Formula  Space group  Theory  Energy of formation [eV per atom]
Au3Pb  I4/mmm  DFT-r2SCAN  0.04